At the r²SCAN level, tetragonal BaSc2Sb2O (P4/mmm) shows a high-energy cut-off of the phonon spectrum of 54 meV.